DFT results

Within r2SCAN, SrTiTaIr2 (I-4m2) is found to have a Re εr at 633 nm wavelength of 4.4 and an optical dielectric constant (imaginary part, 633 nm) of 16.
NbPd2Se3 (P2_1/m) was studied in r2SCAN+rVV10, where its Re εr at 633 nm wavelength equals 8.7 and its optical dielectric constant (imaginary part, 633 nm) equals 11.
Y2MgIr (P4/mmm) was studied in r2SCAN, where its Re εr at 633 nm wavelength equals 0.71 and its optical dielectric constant (imaginary part, 633 nm) equals 14.
FeCo3 (Fm-3m) was studied in r2SCAN, where its optical dielectric constant (imaginary part, 633 nm) equals 18.
Within r2SCAN, Sc3Sn4 (Cmcm) is found to have a Re εr at 633 nm wavelength of 3.0 and an optical dielectric constant (imaginary part, 633 nm) of 19.
Within r2SCAN, SrPt3Al9 (R32) is found to have a Re εr at 633 nm wavelength of 8.1 and an optical dielectric constant (imaginary part, 633 nm) of 15.
Within r2SCAN, Ba2CuN2 (I4/mmm) is found to have a Re εr at 633 nm wavelength of 3.5 and an optical dielectric constant (imaginary part, 633 nm) of 1.9.
TaRh5Al4 (P4/mmm) was studied in r2SCAN, where its Re εr at 633 nm wavelength equals -2.4 and its optical dielectric constant (imaginary part, 633 nm) equals 17.
Within r2SCAN, Sr3Cu2Si4 (C2/m) is found to have a Re εr at 633 nm wavelength of 3.9 and an optical dielectric constant (imaginary part, 633 nm) of 11.
CuNi5Te8 (F-43m) was studied in r2SCAN, where its Re εr at 633 nm wavelength equals -4.5 and its optical dielectric constant (imaginary part, 633 nm) equals 15.
YMg2Au2 (P2_1/m) was studied in r2SCAN, where its Re εr at 633 nm wavelength equals -8.9 and its optical dielectric constant (imaginary part, 633 nm) equals 13.
Sc5Pd6Ga (Immm) was studied in r2SCAN, where its Re εr at 633 nm wavelength equals -4.1 and its optical dielectric constant (imaginary part, 633 nm) equals 6.5.
Within r2SCAN, BaPdSn4 (Cmcm) is found to have a Re εr at 633 nm wavelength of -14 and an optical dielectric constant (imaginary part, 633 nm) of 20.
Nb2RhPt (P4/mmm) was studied in r2SCAN, where its Re εr at 633 nm wavelength equals -3.9 and its optical dielectric constant (imaginary part, 633 nm) equals 37.
V13Rh3 (Amm2) was studied in r2SCAN, where its Re εr at 633 nm wavelength equals -5.4 and its optical dielectric constant (imaginary part, 633 nm) equals 29.
Pd4BiAs (P2_1/m) was studied in r2SCAN, where its Re εr at 633 nm wavelength equals -4.3 and its optical dielectric constant (imaginary part, 633 nm) equals 19.
Within r2SCAN+rVV10, Y6SnTe2Se3 (C2/m) is found to have a Re εr at 633 nm wavelength of 2.2 and an optical dielectric constant (imaginary part, 633 nm) of 7.2.
Within r2SCAN, Pd5CuP (P4/mmm) is found to have a Re εr at 633 nm wavelength of -4.4 and an optical dielectric constant (imaginary part, 633 nm) of 16.
Within r2SCAN, L21 NdAg2In is found to have a Re εr at 633 nm wavelength of 1.6 and an optical dielectric constant (imaginary part, 633 nm) of 23.
Within r2SCAN, MnCo5Ga2 (I4/mmm) is found to have a Re εr at 633 nm wavelength of -2.9 and an optical dielectric constant (imaginary part, 633 nm) of 20.
Ti3Al5 (Cmmm) was studied in r2SCAN, where its Re εr at 633 nm wavelength equals -1.2 and its optical dielectric constant (imaginary part, 633 nm) equals 19.
Ti2RhIr (Fm-3m) was studied in r2SCAN, where its Re εr at 633 nm wavelength equals 7.9 and its optical dielectric constant (imaginary part, 633 nm) equals 12.
Within r2SCAN, Ti4Ga5Al (P4/m) is found to have a Re εr at 633 nm wavelength of 2.8 and an optical dielectric constant (imaginary part, 633 nm) of 21.
Ag2CuS2 (Immm) was studied in r2SCAN, where its Re εr at 633 nm wavelength equals 6.1 and its optical dielectric constant (imaginary part, 633 nm) equals 4.1.
Within r2SCAN+rVV10, AgAuSb4 (P2_1/c) is found to have a Re εr at 633 nm wavelength of -9.6 and an optical dielectric constant (imaginary part, 633 nm) of 31.
Within r2SCAN, YIrAl5 (P4/mmm) is found to have a Re εr at 633 nm wavelength of 1.3 and an optical dielectric constant (imaginary part, 633 nm) of 19.
Fe3Ni2Pd (Cmmm) was studied in r2SCAN, where its Re εr at 633 nm wavelength equals -8.1 and its optical dielectric constant (imaginary part, 633 nm) equals 29.
Within r2SCAN, LaMgGa4 (P6/mmm) is found to have a Re εr at 633 nm wavelength of -14 and an optical dielectric constant (imaginary part, 633 nm) of 23.
ScCoPdGa (F-43m) was studied in r2SCAN, where its Re εr at 633 nm wavelength equals -0.15 and its optical dielectric constant (imaginary part, 633 nm) equals 14.
Ca3MgRh8 (R3m) was studied in r2SCAN, where its Re εr at 633 nm wavelength equals -19 and its optical dielectric constant (imaginary part, 633 nm) equals 18.
ScZrSe3 (C2/m) was studied in r2SCAN, where its Re εr at 633 nm wavelength equals 7.2 and its optical dielectric constant (imaginary part, 633 nm) equals 2.6.
Sc2AuZn2 (Cm) was studied in r2SCAN, where its Re εr at 633 nm wavelength equals -5.8 and its optical dielectric constant (imaginary part, 633 nm) equals 15.